r²SCAN predicts that marcasite-type FeP2 has a bulk modulus B0 of 188 GPa.
r²SCAN predicts that CuMnVS4 [Imma] has a Drude plasma energy ħΩ_p of 1.29 eV, a root-mean-square Fermi velocity of 1.89 ×10⁵ m/s, a ρλ of 61.2 ×10⁻¹⁶ Ω m², a smallest intraband plasma frequency of 1.15 eV, a largest principal plasma frequency of 1.46 eV and a resistivity–mean free path product along the best axis of 54.0 ×10⁻¹⁶ Ω m².
r²SCAN predicts that CuGaTe3Zn [Cm, No. 8] has an ε_elec from r2SCAN of 10.31.
r²SCAN gives AuLi3S2 [Ibam, No. 72] (at T = 300 K) a third-order anharmonic force in classically sampled thermal configurations as a percent of the harmonic force of 26, a percentage contribution of four-phonon processes to the scattering of heat-carrying phonons of 11 and a percentage of lattice thermal conductivity from wave-like tunnelling of 8.
PBEsol predicts that Co4NbRu [F-43m, No. 216] has a D(E) averaged from about 0.2 eV below to about 0.2 eV above EF of 1.361 states/eV per atom, a spin polarisation in the vicinity of the Fermi level of -40.64 %, a modulus of rigidity (Hill average) of 108.4 GPa, an E_VRH of 282.6 GPa, a c11 of 373.5 GPa and a c12 of 172.8 GPa.
r²SCAN gives C2Hf3In2V [P3m1, No. 156] a 5d-projected local density of states at the Fermi level per eV per hafnium atom of 0.33, a 3d-projected local density of states at the Fermi level per eV per vanadium atom of 1.18, a 5s-projected local density of states at the Fermi level per eV per indium atom of 0.023, a 5p-projected local density of states at the Fermi level per eV per indium atom of 0.13 and a 2p-projected local density of states at the Fermi level per eV per carbon atom of 0.044.
r²SCAN predicts that LaNi3Y [Cmcm, No. 63] has a (ρλ)_max (worst transport axis) of 45.1 ×10⁻¹⁶ Ω m².
r2SCAN+D3(BJ) gives PtS4Se2Ta2 [C2/m, No. 12] (under 3 GPa pressure) a D(E) averaged from about 0.2 eV below to about 0.2 eV above EF of 0.142 states/eV per atom.